According to r2SCAN+rVV10, K₃Cr₂HfSe₆ in C2/m has a resistivity times mean free path along worst axis of 204 ×10⁻¹⁶ Ω m² and a spin polarisation of current of 100 %.
At the DFT-r2SCAN level, Co2Ni in C2/m shows a resistivity times mean free path along worst axis of 7.50 ×10⁻¹⁶ Ω m² and a spin polarisation of current of 66 %.
At the DFT-r2SCAN level, Zr₆Rh₅Pt in Immm shows a resistivity times mean free path along worst axis of 14.7 ×10⁻¹⁶ Ω m².
At the DFT-r2SCAN level, Y₃Au₄Sn₂Si₂ in Immm shows a resistivity times mean free path along worst axis of 73.3 ×10⁻¹⁶ Ω m².
At the DFT-r2SCAN level, Ca₂Au₄InAl₃ in P-4m2 shows a resistivity times mean free path along worst axis of 42.3 ×10⁻¹⁶ Ω m².
At the DFT-r2SCAN level, Ta₅VW₂ in I4/mmm shows a resistivity times mean free path along worst axis of 10.3 ×10⁻¹⁶ Ω m².
At the DFT-r2SCAN level, Sr₃GaGe₃ in C2/m shows a resistivity times mean free path along worst axis of 132 ×10⁻¹⁶ Ω m².
At the r2SCAN+rVV10 level, Pt₂Bi₂Te in P2₁/m shows a resistivity times mean free path along worst axis of 37.2 ×10⁻¹⁶ Ω m².